{"compound": "BaGa", "space_group": "P6_3/mmc", "method": "LDA+SOC", "remark": "doubtful", "Fermi-surface average of vF [10⁵ m/s]": 3.516}
{"compound": "hexagonal NdGa2(10-12)/rhombohedral AlF3(11-20)", "method": "r²SCAN+rVV10 with HSE06 band edges", "remark": "this method failed a lab check: a barrier's change between two metals on one substrate; 4f levels left out", "Schottky barrier Φn [eV]": 2.56, "Schottky barrier Φp [eV]": 8.18}
{"compound": "TiSe3O8", "space_group": "Ia-3", "method": "HSE", "calculated Eg [eV]": 3.99}
{"compound": "Cs2Cu3F8", "space_group": "C2/m", "method": "r²SCAN", "formation enthalpy [eV per atom]": -2.18}
{"compound": "CoNiIr", "space_group": "Imm2", "method": "r²SCAN", "reflectivity at 450 nm [%]": 65, "reflectivity at 550 nm [%]": 66, "reflectivity at 633 nm [%]": 69, "reflectivity at 650 nm [%]": 69}
{"compound": "Rb2MnF4", "space_group": "I4/mmm", "method": "r²SCAN+U", "maximum local spin magnetic moment μ_spin within a sphere [μ_B]": 4.25}
{"compound": "Sr2LaZn2", "space_group": "P4/mbm", "method": "r²SCAN", "shear modulus of elasticity [GPa]": 16.8, "modulus of elasticity [GPa]": 42.2, "transverse contraction ratio": 0.26, "density ρ [g/cm3]": 4.54, "B [GPa]": 29.0, "universal anisotropy factor AU": 0.44}
{"compound": "cubic NiAl(110) on top of tetragonal AgAlTe2(110)", "method": "r²SCAN+rVV10", "remark": "this method failed a lab check: work of separation", "work of separation [J/m^2]": 1.21}
{"compound": "Ta2Pd6Pt", "space_group": "C2/m", "method": "r²SCAN", "imaginary part of the interband dielectric function at 3 eV": 22, "imaginary part of the interband dielectric function at 5 eV": 8.4}
{"compound": "Y2Rh3Al", "space_group": "R-3m", "method": "r²SCAN", "product of resistivity and electron mean free path along the least favourable axis [×10⁻¹⁶ Ω m²]": 21.6}
{"compound": "CsNa2VSe4", "space_group": "I-42m", "method": "AM05", "formation enthalpy [eV per atom]": -1.01}
{"compound": "C7H14NNaO9P2", "space_group": "P-1", "method": "r²SCAN+rVV10", "per-atom electron population of the occupied N(2p) states": 3.5, "occupied N 2p band centre relative to the VBM [eV]": -6.23, "per-atom electron population of the occupied H(1s) states": 0.5, "occupied H 1s band centre relative to the VBM [eV]": -6.10}
{"compound": "La(SeO3)Cl", "space_group": "Pnma", "method": "r²SCAN", "ΔE(VB1–VB2) [eV]": 0.00}
{"compound": "NbMo7", "space_group": "Cmmm", "method": "GGA-PBEsol", "min. optical phonon freq. at Γ (imag. as negative) [cm-1]": 161.1, "electron-phonon coupling constant λ": 0.343, "electronic mean free path ℓ at 300 K [nm]": 14.94}
{"compound": "SrMgAu2Ge", "space_group": "Imm2", "method": "r²SCAN", "bare plasma frequency ωpl [eV]": 5.08, "RMS Fermi velocity [×10⁵ m/s]": 6.94, "ρ0λ product [×10⁻¹⁶ Ω m²]": 14.2, "min. plasma freq. [eV]": 3.60, "ħω_p (max) [eV]": 5.75, "ρλ product along the best axis [×10⁻¹⁶ Ω m²]": 10.6}
{"compound": "Cd2Zn2SSe3", "space_group": "P3m1", "method": "HSE", "calculated smallest direct gap [eV]": 1.888}
{"compound": "Mg2CdZn2Te5", "space_group": "I-4m2", "system": "Al on Zn's site, in the growth that favours it most", "method": "r²SCAN+rVV10 with HSE06 band edges", "remark": "further charges may be stable", "formation energy at the VBM for charge state +1 [eV]": -1.08, "formation energy at the VBM for charge state -1 [eV]": 3.37}
{"compound": "La2RuIrP2O2", "space_group": "P-4m2", "method": "r²SCAN", "per-atom electron population of the occupied La(5d) states": 1.4, "barycentre of the filled part of the La 5d band referenced to the Fermi energy [eV]": -4.43, "per-atom electron population of the occupied La(4f) states": 0.2, "barycentre of the filled part of the La 4f band referenced to the Fermi energy [eV]": -3.59, "per-atom electron population of the occupied Ru(4d) states": 7.3, "barycentre of the filled part of the Ru 4d band referenced to the Fermi energy [eV]": -3.20}
{"compound": "SiO2", "space_group": "I-42d", "system": "(100) face", "method": "r²SCAN", "surface energy per unit area [J/m^2]": 1.33, "lab value": "SiO2 (amorphous): mean surface energy 0.27 J/m² (surface enthalpy)"}
{"compound": "Hf6NbAl5", "space_group": "Cmmm", "method": "r²SCAN", "formation enthalpy [eV per atom]": -0.33}
{"compound": "MgBeTe2", "space_group": "I-42d", "method": "r²SCAN", "largest principal value of the r2SCAN BTE lattice thermal conductivity tensor at 300 K [W m-1 K-1]": 16.73}
{"compound": "glassy Si0.57Al0.23Mg0.2Ox", "method": "HSE", "remark": "a learned potential made the glass", "calculated electronic gap counting tail states [eV]": 5.773}
{"compound": "BaPt6B2", "space_group": "P6/mmm", "method": "r²SCAN", "bulk modulus B0 [GPa]": 163}
{"compound": "Pb3O(OH)2I2", "space_group": "C2/m", "method": "HSE", "calculated Eg [eV]": 3.17}
{"compound": "Y4NiSe2S", "space_group": "P2/m", "method": "r²SCAN", "elastic constant C11 [GPa]": 127, "elastic constant C12 [GPa]": 45.0, "elastic constant C13 [GPa]": 47.9, "elastic constant C22 [GPa]": 136, "elastic constant C23 [GPa]": 51.4, "elastic constant C33 [GPa]": 128}
{"compound": "KCaTmBr6", "space_group": "P-31c", "method": "r²SCAN+rVV10", "per-atom electron population of the occupied K(3p) states": 6.0, "occupied K 3p band centre relative to the VBM [eV]": -11.58, "per-atom electron population of the occupied Tm(5d) states": 1.7, "per-atom electron population of the occupied Br(4p) states": 5.6, "occupied Br 4p band centre relative to the VBM [eV]": -1.06}
{"compound": "2H-AgGaO2", "space_group": "P63/mmc", "system": "carriers: holes", "method": "PBEsol, with HSE06's band energies", "μh (best axis, full matrix elements) [cm2/V·s]": 16, "ab-plane hole mobility μh for tetragonal, trigonal or hexagonal symmetry [cm2/V·s]": 16, "hole mobility μh along the tetragonal, trigonal or hexagonal c axis [cm2/V·s]": 12, "weighted mobility of holes [cm2/V·s]": 270, "momentum scattering time of holes [fs]": 13, "absolute value of the Seebeck coefficient S at p = 10¹⁸ cm⁻³ (p-type, same model) [μV/K]": 680}
{"compound": "ZnSbF5", "space_group": "C2/c", "method": "r²SCAN", "elastic constant C46 [GPa]": -4.7}
{"compound": "Pb3GeO5", "space_group": "P2_1", "system": "bismuth on the lead site (Bi(Pb)), Wyckoff position 2a (0.48, 0.25, 0.05)", "method": "r²SCAN with HSE06 band edges", "PL FWHM (300 K, hole capture, initial charge 0) [eV]": 0.67}
{"compound": "ZnGa6GeP8", "space_group": "P-42m", "method": "r²SCAN", "formation enthalpy [eV per atom]": -0.46}
{"compound": "Mg2PN3", "space_group": "Cmc21", "system": "+0.75% uniaxial strain along [001]", "method": "HSE", "strong-absorption onset (α = 10 μm⁻¹) [eV]": 6.440, "spectral reflectance at 589 nm [%]": 10.22, "n(589 nm)": 1.940, "imaginary part of the refractive index at 589 nm": 0.000, "n(193 nm)": 2.515, "imaginary part of the refractive index at 193 nm": 0.144}
{"compound": "ErHg3", "space_group": "P6_3/mmc", "method": "r²SCAN", "elastic constant C11 [GPa]": 90.2, "elastic constant C12 [GPa]": 67.0, "elastic constant C13 [GPa]": 54.4, "elastic constant C33 [GPa]": 120, "elastic constant C44 [GPa]": 20.7}